Sr₂CaYTe₄ in #10
functional: r2SCAN+rVV10
elastic tensor component C44: 39.9 GPa
elastic tensor component C55: 39.0 GPa
elastic tensor component C66: 28.7 GPa
elastic tensor component C15: -14.8 GPa
elastic tensor component C25: 15.5 GPa
elastic tensor component C35: -0.3 GPa

BaMg₃Au₂ in #191
functional: DFT-r2SCAN
elastic tensor component C11: 73.5 GPa
elastic tensor component C12: 33.7 GPa
elastic tensor component C13: 40.6 GPa
elastic tensor component C33: 83.8 GPa
elastic tensor component C44: 27.9 GPa

Zr₂Ti₃Ge₄ in #14
functional: DFT-r2SCAN
elastic tensor component C11: 261 GPa
elastic tensor component C12: 85.1 GPa
elastic tensor component C13: 72.3 GPa
elastic tensor component C22: 266 GPa
elastic tensor component C23: 74.5 GPa
elastic tensor component C33: 282 GPa

La₂IrSn₃ in #8
functional: DFT-r2SCAN
elastic tensor component C11: 102 GPa
elastic tensor component C12: 56.4 GPa
elastic tensor component C13: 36.1 GPa
elastic tensor component C22: 132 GPa
elastic tensor component C23: 59.8 GPa
elastic tensor component C33: 113 GPa

CuSiO₃·H₂O dioptase
functional: DFT-r2SCAN
elastic tensor component C11: 159 GPa
elastic tensor component C12: 74.5 GPa
elastic tensor component C13: 63.2 GPa
elastic tensor component C33: 175 GPa
elastic tensor component C44: 43.7 GPa
elastic tensor component C14: 11.4 GPa

BiIrSe in P213
functional: DFT-r2SCAN
elastic tensor component C11: 254 GPa
elastic tensor component C12: 66.3 GPa
elastic tensor component C44: 66.5 GPa

BaMg₂ in #227
functional: DFT-r2SCAN
elastic tensor component C11: 39.5 GPa
elastic tensor component C12: 14.5 GPa
elastic tensor component C44: 10.4 GPa

Y₂RhPt₃Si₄ in #115
functional: DFT-r2SCAN
elastic tensor component C11: 250 GPa
elastic tensor component C12: 109 GPa
elastic tensor component C13: 148 GPa
elastic tensor component C33: 244 GPa
elastic tensor component C44: 77.9 GPa
elastic tensor component C66: 63.3 GPa